Simulation summary

Calculations on a 2D sheet of AlAsSiS (P3m1, no. 156) (1-layer slab) with HSE06+D3 yield a cleavage energy of 0.21 J/m^2.
Calculations on BaMgAs2 (Fmm2, no. 42) with r2SCAN+rVV10 yield a main component V_zz of the EFG tensor at Ba of -1.91 ×10²¹ V/m², an EFG asymmetry parameter η at the Ba site of 0.19, an absolute value of eQV_zz/h at the barium nucleus of 10.9 MHz, a highest pure quadrupole resonance frequency of barium of 5.50 MHz and a main component V_zz of the EFG tensor at Mg of 0.21 ×10²¹ V/m².
Calculations on a neutral Au vacancy in Ca3Pd2Au (Cmmm, no. 65) (24-atom simulation cell, with respect to the elemental phases) with GGA-PBEsol yield a defect formation enthalpy ΔH_f of 1.37 eV.
With MACE-MPA-0 (machine-learned potential), we obtain for TiPtCuAl (F-43m, no. 216) (remark: without LO-TO splitting) a highest phonon wavenumber at q = 0 (without LO–TO splitting) of 267 cm⁻¹.
With r2SCAN+rVV10, we obtain for AgIn4SbSe8 (R3m, no. 160) an ω_p of 0.81 eV, an RMS Fermi velocity of 2.67 ×10⁵ m/s, a ρλ of 289 ×10⁻¹⁶ Ω m², a minimum unscreened plasma frequency of 0.78 eV, a maximum plasma frequency of 0.87 eV and a figure of merit ρλ along the optimal transport axis of 258 ×10⁻¹⁶ Ω m².
Calculations on NaBaTbCl6 (P-31c, no. 163) with r2SCAN+rVV10 shifted to the HSE06 gap yield an ordinary refractive index at 589 nm of 1.69 and a n (E ∥ c, λ = 589 nm) of 1.68.
With r2SCAN shifted to the HSE06 gap, we obtain for SrY2IrO6 (P21/c, no. 14) a computed onset–gap separation (E_onset − E_gap) of 0.01 eV, an energy at which direct absorption first reaches 10 per micrometre of 2.67 eV, an optical absorption coefficient for vertical transitions at a wavelength of 589 nm of 5.7 per μm and an ideal solar cell efficiency for a 0.5 μm thick absorber with direct absorption only of 20.1 %.
Calculations on a-Hf0.58Sc0.23Si0.14Al0.05OxNy (N/(N+O) = 0.5) with r2SCAN+rVV10 (remark: a learned potential made the glass) yield a mass density of 7.61 g/cm³.
With r2SCAN+rVV10, we obtain for Sb2SeS2 (Pnma, no. 62) (remark: has imaginary modes; without LO-TO splitting) a highest phonon wavenumber at q = 0 (without LO–TO splitting) of 307 cm⁻¹.
With r2SCAN+rVV10, we obtain for cubic ZnGa2O4(100) grown on cubic GeTe(100) a minimum interfacial distance of 1.89 Å and a dipole potential step across the interface of 0.811 eV.
Calculations on holes in K2PtC2 (P-3m1) with r2SCAN + SOC (remark: The undoped crystal's own electrons and holes change the coefficient by 10 μV/K or more up to 10¹⁸ per cm³ at 600 K and up to 10¹⁹ at 900 K, and the second set's often at heavier doping and lower temperature too. Those values hang on the gap, and on giving electrons and holes the same relaxation time. r2SCAN usually makes a gap too narrow. HSE06 gives these bands a gap of 1.32 eV) yield a Seebeck coefficient (1e+18 cm⁻³ doping, 300 K) of 687 uV/K, a Seebeck coefficient (1e+19 cm⁻³ doping, 300 K) of 489 uV/K, a Seebeck coefficient (1e+20 cm⁻³ doping, 300 K) of 290 uV/K and a Seebeck coefficient (1e+21 cm⁻³ doping, 300 K) of 85 uV/K.
Calculations on C24H23NO5S (P1) with r2SCAN+rVV10 yield a main component V_zz of the EFG tensor at N of -7.16 ×10²¹ V/m², an EFG asymmetry parameter η at the N site of 0.42, an absolute value of eQV_zz/h at the nitrogen nucleus of 3.54 MHz, a highest pure quadrupole resonance frequency of nitrogen of 3.03 MHz, a main component V_zz of the EFG tensor at S of 15.7 ×10²¹ V/m² and an EFG asymmetry parameter η at the S site of 0.44.